Nb2SrO4 in Pbcm, No. 57 / r2SCANh / electronic permittivity 7.66 / lowest optical vibration at Γ -11 cm⁻¹ / highest vibration at Γ, with the longitudinal shift 726 cm⁻¹
AuRbBr4 in P21/c, No. 14, Br self-interstitial / r2SCAN+rVV10 with HSE06 band edges / emission width at 300 K (hole capture at charge -1) 0.45 eV
Sr6YAlB6O18 in R-3, No. 148, Zr substitutional on Y / r2SCAN with HSE06 band edges / emission width at 300 K (hole capture at charge 0) 0.81 eV
VInSe3 in P21/m, No. 11 / r²SCAN / shear modulus 20.9 GPa / Young's modulus 47.8 GPa / Poisson ratio 0.15 / density 5.54 g/cm³ / hydrostatic bulk modulus 14.9 GPa / universal anisotropy index 3.8
ZnF3 in R-3c, No. 167 / r²SCAN / reflectance (450 nm) 64 % / reflectance (550 nm) 42 % / reflectance (633 nm) 46 % / reflectance (650 nm) 47 %
Al4CO4 in Cmc21, No. 36, N substitutional on O, position 4a, x/a = 0, y/b = 0.2, z/c = 0.84 / HSE06 / transition level above valence band (+1/0) 0.59 eV / transition level below conduction band (+1/0) 4.59 eV / transition level above valence band (0/-1) 2.20 eV / transition level below conduction band (0/-1) 2.98 eV
chalcopyrite CuGaTe2 in I-42d, Cu vacancy, in the growth that favours it most / r2SCAN+rVV10 with HSE06 band edges / formation energy with Fermi level in mid gap -0.38 eV
Cu2MgBa2 in P4/mbm, No. 127 / HSE06 / density of states within about 0.4 eV of the Fermi level 0.598 states/eV per atom
VFeSe2 in P-4m2, No. 115, at a temperature of 600 K / r2SCAN+rVV10 / median speed (heat carriers along the worst direction) 1.1 km/s / median lifetime (heat carriers along the worst direction) 28 ps
ScTlSe2 in R-3m, No. 166 / r2SCAN+rVV10 / bulk modulus 51 GPa
PtPdSr2N in P4/mmm, No. 123 / r²SCAN / states at the Fermi level 0.27 per eV per atom
Ta2Cu3Tl3S8 in C2, No. 5, Cu-on-Ta antisite defect / HSE06 (remark: further charges may be stable) / transition level above valence band (-3/-4) 1.78 eV / transition level below conduction band (-3/-4) 0.84 eV
CaP2 in P21/c / r²SCAN / elastic constant (C46) -6.0 GPa
Ga4HCl6 in Pmn21, No. 31 / r2SCAN+rVV10 shifted to the HSE06 gap / onset of direct absorption at 1 per μm 4.37 eV / calculated onset above band gap 0.10 eV / onset of direct absorption at 10 per μm 4.56 eV / direct absorption at 589 nm 0.00 per μm / efficiency of an ideal solar cell 0.5 μm thick by direct absorption 0.0 %
RuMg2O4 in P4122, No. 91 / r²SCAN / volume 11 Å³ per atom
ordered AgGe0.5Si0.5Te2 in Fmm2, No. 42, electron carriers / r2SCAN with spin–orbit coupling (remark: The undoped crystal's own electrons and holes change the coefficient by 10 μV/K or more up to 10¹⁸ per cm³ at 300 K, up to 10¹⁹ at 600 K and up to 10¹⁹ at 900 K, and the second set's often at heavier doping and lower temperature too. Those values hang on the gap, and on giving electrons and holes the same relaxation time. r2SCAN usually makes a gap too narrow. HSE06 gives these bands a gap of 0.41 eV) / Seebeck coefficient at 900 K (doping 1e+18 per cm³) -42 μV/K / Seebeck coefficient at 900 K (doping 1e+19 per cm³) -87 μV/K / Seebeck coefficient at 900 K (doping 1e+20 per cm³) -170 μV/K
CoMg14CaO16 in Pmmm, No. 47 / HSE06 / sizes of the largest moments within atomic spheres (Co) 2.57 μB
Sc2TiCo5Si2 in P4/mbm / r²SCAN / magnetisation 0.26 T / spin polarisation at Fermi level 91 %
La3O3S in R-3, No. 148 / r²SCAN / highest mode slope 4.6 cm-1/GPa / highest mode Gruneisen parameter 0.92 / least Gruneisen parameter of modes from 50 cm-1 0.6 / bulk modulus 89 GPa
Ti6O in P-31c, dilute N solute on O's site / r²SCAN (remark: with a chemical potential of -6.21 eV for the replaced atom) / heat of solution from its element -4.34 eV
Ag2Al2TeSe3 in C2, F on Se's site, site 4c at 0.25 0.27 0.71, in the growth that favours it most / r2SCAN+rVV10 with HSE06 band edges / formation energy with Fermi level at valence band top (charge +1) 0.76 eV / formation energy with Fermi level at valence band top (charge 0) 2.55 eV / formation energy with Fermi level at valence band top (charge -1) 3.53 eV
C in Fd-3m, vacancy of C next to interstitial H / HSE06 / binding energy (positive if they attract) (v_C(0) + H_i(+1) → v_C–H_i(+1)) 5.16 eV / binding energy (positive if they attract) (v_C(0) + H_i(0) → v_C–H_i(0)) 6.15 eV / binding energy (positive if they attract) (v_C(-1) + H_i(0) → v_C–H_i(-1)) 6.03 eV / binding energy (positive if they attract) (v_C(-1) + H_i(-1) → v_C–H_i(-2)) 5.52 eV
Na2U2O7 in C2/m / HSE06 / calculated band gap 3.6 eV
Pd2B in Pnnm, No. 58 / PBEsol / energy of formation -0.3 eV per atom
LaCO in C2/m, No. 12, F substitutional on O, growth conditions giving the lowest defect formation energy / r2SCAN with HSE06 band edges (remark: further charges may be stable) / formation energy with Fermi level in mid gap -1.10 eV
cubic LaSe(100)/monoclinic Bi2Se3O10(110) Schottky contact / r2SCAN+rVV10 with HSE06 band edges (remark: this method failed a lab check: a barrier's change between two metals on one substrate) / hole barrier 4.14 eV
Ag5Bi in Cmmm / r²SCAN / interband ε2 (3 eV) 8.3 / interband ε2 (5 eV) 4.8
In2CuPd in Fm-3m, No. 225 / MACE-MPA-0 (machine-learned potential) / lowest optical phonon at the zone centre (negative if imaginary) 66.54 cm⁻¹
tetragonal CuInSe2(110)/tetragonal AlGaAs2(112) [zincblende (110)], fit 2 / r2SCAN+rVV10 with HSE06 band edges (remark: not checked against measurements) / valence offset (film less substrate) -0.04 eV / conduction offset (film less substrate) -1.05 eV
CaLa3S4 in Pm-3m / r2SCAN+rVV10 / interband ε2 (0.5 eV) 6.6 / interband ε2 (0.75 eV) 6.2 / interband ε2 (1 eV) 1.5 / interband ε2 (1.25 eV) 0.99 / interband ε2 (1.5 eV) 0.97 / interband ε2 (2 eV) 1.3
Ga9Cu2Ca3 in Immm, No. 71 / r²SCAN / states at the Fermi level per eV per atom of its element (Ca 3d) 0.21 / states at the Fermi level per eV per atom of its element (Cu 3d) 0.064 / states at the Fermi level per eV per atom of its element (Ga 4s) 0.039 / states at the Fermi level per eV per atom of its element (Ga 4p) 0.16
Zr3MnRh2 in Cmmm / r²SCAN / states at the Fermi level 0.85 per eV per atom